{"formula": "CsSbTe2", "sg": "R3m, no. 160", "xc": "r2SCAN+rVV10", "magnetic moment per formula unit [μB]": 0.00}